According to TM, neutral Si_Sc in Sc3Si5 in P31m (Sc-rich environment, 24 atoms per supercell) (remark: doubtful: it includes the strain energy of another functional's geometry) has a formation energy E_f of 4.76 eV.
At the SOGGA level, a neutral Mo vacancy (site 1 of 2) in Mo2V2S3Te5 in P3m1 (36-atom cell, from the pure elements) (remark: doubtful: it includes the strain energy of another functional's geometry) shows a formation energy E_f of 3.76 eV.
According to DFT-PBEsol, neutral V_Hf (12-fold site) in Ga5Cu6Hf3 in C2/m (supercell size: 28 atoms, reference: pure elements) has a formation energy E_f of 2.94 eV.
According to r²SCAN+rVV10, a neutral O vacancy (site 2 of 4) in LaScGe2O7 in C2 (33-atom cell, from the pure elements) has a formation energy E_f of 4.01 eV.